| formula | symmetry | system | method | result | observed |
|---|---|---|---|---|---|
| Ta3MoCo2 | Fmm2 | - | EAM (force field) | frequency of the lowest Γ-point optical mode (negative values denote imaginary frequencies) 83.55 cm-1 | - |
| NaIn2CrF6 | Fm-3m | - | r2SCAN+U | Cr local moment 2.41 μB | - |
| Ge3Si | P-4m2 | (100) surface, ending in GeSi over 2 Ge, from the bulk band edges | hybrid DFT (HSE06) | surface electron affinity χ 4.16 eV | - |
| K4CePr3S8 | R-3m | - | r2SCAN+rVV10 | convex hull distance ΔE_hull 0.0 meV/atom; ρ_calc 3.62 g/cm³; total magnetic moment without the Pr 4f contribution 1 μB per formula unit | - |
| V3O7 | Pmmn | - | r2SCAN+U+rVV10 | Curie temperature 3.6 K; MFA critical temperature Tc 5.1 K; paramagnetic Curie–Weiss temperature 5.1 K; bandwidth of spin-wave excitations 5.8 meV; spin stiffness D 11 meV Å²; micromagnetic exchange constant 0.04 pJ/m | V3O7 (C2/c): Curie-Weiss temperature 10 K (uncertainty 5 K, V2O5 susceptibility subtracted) |
| Sr(SeH)Br | C2/m | - | r2SCAN+rVV10 | formation energy per atom -1.44 eV/atom | - |
| Sr3Ag2Bi3 | Cmcm | - | r2SCAN+rVV10 | strontium 4d density of states at the Fermi energy per eV per strontium atom 0.21; silver 4d density of states at the Fermi energy per eV per silver atom 0.056; bismuth 6s density of states at the Fermi energy per eV per bismuth atom 0.022; bismuth 6p density of states at the Fermi energy per eV per bismuth atom 0.47 | - |
| CaLaSn | P4/nmm | - | DFT (r2SCAN) | CIE 1976 lightness 73; a* coordinate in CIELAB color space 3; CIELAB b* -6; C* 7 | - |